LiBaAsF6 (space group P312) | r2SCAN | volume: 15.7 Å³ per atom
In5S8 (100) (space group F-43m, no. 216), terminated by 2 S, with In2S2 beneath | r2SCAN | surface energy: 0.14 J/m²
Al5As3Se2S (space group Pmm2), carriers: both | a thermal average over PBEsol's bands (fitted to HSE06's, with spin-orbit coupling) | holes' conductivity mass on HSE06's bands: 0.444 mₑ
BiV3O9 (space group C2221) | r2SCAN | electron density of states mass: 10 m_e | effective density of conduction states at 300 K: 8.5e+20 per cm³ | distance to the next conduction band: 0.00 eV | hole mass: 3.3 m_e | hole density of states mass: 6.3 m_e | effective density of valence states at 300 K: 4e+20 per cm³